the interface between ZrSi₂ and Si(100), with segregated In was studied in r2SCAN with HSE06 band edges (remark: this method failed its lab check), where its n-SBH equals 0.45 eV and its p-SBH equals 0.67 eV. Within r2SCAN+rVV10 with HSE06 band edges, the Fm3̄m Au(111)/P4₂/mnm ZnF₂(100) interface, lattice match 2 (remark: this method failed a lab check: a barrier's change between two metals on one substrate) is found to have an n-SBH of 1.22 eV and a p-SBH of 4.93 eV. Experiment gives Ge0.5Si0.5 (alloy, amorphous) an optical gap of 1.45 eV (film, hydrogenated a-Si,Ge:H, about 50 at.% Ge, glow discharge, Tauc plot). zinc blende Ge₀.₅Si₀.₅ (light: lamp, lifetime: 3.6, gap: HSE06, bands: semilocal) was studied in HSE06, with r2SCAN's spin-orbit correction, where its computed band gap E_g in the photovoltaic cell equals 1.03 eV. Within r²SCAN, calcium aluminum silicide (Ca₃Al₄Si₂) (P6̄2m, no. 189) is found to have a CIE L* of 80, an a* of 2, a color parameter b* of -2 and a chroma (C*_ab) of 3. intermetallic BaPtZnIn (R3m, no. 160) was studied in r²SCAN (remark: metallic, and in good metals electrons carry most of the heat), where its electronic thermal conductivity κ_e at 300 K estimated using the Wiedemann-Franz law equals 30 W/mK, its bulk modulus divided by modulus of rigidity equals 3.07, its compressional wave velocity equals 3.17 km/s, its S-wave velocity V_S equals 1.51 km/s, its mean acoustic wave velocity equals 1.70 km/s, its Debye temperature θ_D equals 170 K and its theoretical minimum κ_L equals 0.39 W/mK. Within r2SCAN+rVV10, thallium actinium neptunium telluride (Tl₃Ac₂NpTe₆) (C2/m, no. 12) is found to have an energy above the ground-state hull of 21 meV atom⁻¹, a cohesion energy of 4.11 eV atom⁻¹ and a volumetric mass density of 7.45 g/cm^3. Within r2SCAN+SOC, electrons in Ba3Lu2O6 (I4/mmm) is found to have a S at carrier concentration 1e+18 cm⁻³ and T = 900 K of -640 uV/K, a S at carrier concentration 1e+19 cm⁻³ and T = 900 K of -442 uV/K, a S at carrier concentration 1e+20 cm⁻³ and T = 900 K of -243 uV/K and a S at carrier concentration 1e+21 cm⁻³ and T = 900 K of -64 uV/K. The (011) surface of scandium titanium nitride (ScTi₂N₃) (Immm, no. 71) (outermost layer half a layer of Sc, subsurface N) was studied in r²SCAN, where its surface energy σ equals 2.54 J m-2. Within r²SCAN, CuGeC (P3, no. 143) is found to have a V/N of 14.8 Å³/atom. Nb₂CAs MAX phase was studied in HSE06, where its formation energy equals -0.80 eV atom⁻¹. Within r²SCAN, ordered IrGa₀.₅Al₀.₅ (P4/mmm, no. 123) is found to have an orbital-resolved DOS at E_F for Ir 5d (eV⁻¹ per Ir atom) of 0.36, an orbital-resolved DOS at E_F for Ga 4s (eV⁻¹ per Ga atom) of 0.035, an orbital-resolved DOS at E_F for Ga 4p (eV⁻¹ per Ga atom) of 0.079 and an orbital-resolved DOS at E_F for Al 3p (eV⁻¹ per Al atom) of 0.074. Na₂AsS₃ (C2/m, no. 12) was studied in r²SCAN, where its m_h* (∥ b) equals 0.82 m_e, its hole mass 16° off [101] equals 3.6 m_e and its hole mass 9° off [101̄] equals 7.1 m_e. The (100) surface of GeTe₂ (germanium ditelluride) (I4̄2d, no. 122) (outermost layer half a layer of Ge, subsurface 2 Te) was studied in r2SCAN+rVV10, where its directionally averaged tensile surface stress equals 0.7 N/m. Within r²SCAN, ytterbium palladium germanide (Yb₂Pd₃Ge₅) (Ibam, no. 72) is found to have a ρλ figure of merit along the worst transport axis of 24.6 ×10⁻¹⁶ Ω m². Within r2SCAN with HSE06 band edges, an aluminum-for-tin substitution in erbium copper tin sulfide (Er₃CuSnS₇) (P6₃, no. 173) (under the most favorable growth conditions for the defect) (remark: further charges may be stable) is found to have a defect formation energy ΔH_D,q (q = 0, E_F = E_V) of 0.87 eV and a defect formation energy ΔH_D,q (q = -1, E_F = E_V) of 1.32 eV. Within PBEsol+DMFT, intermetallic SrCa₂LaNi (P4/mmm, no. 123) is found to have a maximum long-time d-shell magnetic moment in the paramagnetic phase of 0.025 μ_B, a max. d-shell μ_inst of 0.922 μ_B and a quasiparticle mass enhancement 1/Z of 1.023.